Computed values

Calculations on tetragonal CsKNb2O6 (space group P4/mmm, No. 123) with r2SCAN+rVV10 yield a conventional cell volume of 132.7 Å³, a number of atoms in the cell of 10 and a volume per atom of 13.27 Å³.

Calculations on YbPt2Si2 (space group I4/mmm) with r2SCAN yield a conventional cell volume (10 atoms) of 170.8 Å³ and a volume per atom of 17.08 Å³.